Computed values

[r2SCAN] Fe₂MgTi₄ (I4/mmm), (105)-oriented surface: surface energy = 1.85 J/m²
[rev-vdW-DF2] Ac2SiI2 (P-3m1), -1% biaxial strain in the (0001) plane: calculated smallest direct gap = 0.253 eV
[r2SCAN+rVV10] Al₃CuNb₂ (P6₃/mmc): calculated band gap = 0.00 eV
[r2SCAN+rVV10] C₁₀H₁₀F₂O₆ (P1̄): nearest neighbours (H–O) = 0.97 Å, nearest neighbours (C–H) = 1.08 Å, nearest neighbours (C–O) = 1.20 Å, nearest neighbours (C–F) = 1.36 Å
[r2SCAN] RbAu(IO3)4 (C2): shear modulus = 14.5 GPa, Young's modulus = 35.3 GPa, Poisson ratio = 0.22, density = 5.42 g/cm³, hydrostatic bulk modulus = 20.1 GPa, universal anisotropy index = 1.2
[HSE06] Al₂As₆BGaIn₂ (Cm): volume = 22.8 Å³ per atom
[r2SCAN+rVV10] RbTe₃UZn (P2₁/m): other spins edge below the valence band top = 1.64 eV, other spins edge above the conduction band bottom = 0.07 eV
[r2SCAN] Rh3Bi2As2 (P21/c): mean Bader charge (Rh) = -0.34 e, mean Bader charge (Bi) = 0.48 e, mean Bader charge (As) = 0.03 e
[r2SCAN+rVV10] Al₂P₄Sr₃ (Pnnm): volume = 25.0 Å³ per atom
[r2SCAN] Chevrel-phase Mo₃S₄: specific heat at 300 K = 0.390 J/(g K)
[HSE06] Hg₂La₃ (I4/mmm): volume = 31.6 Å³ per atom
[r2SCAN] As₄Fe₄NaSr (Cmmm): formation energy = -0.47 eV per atom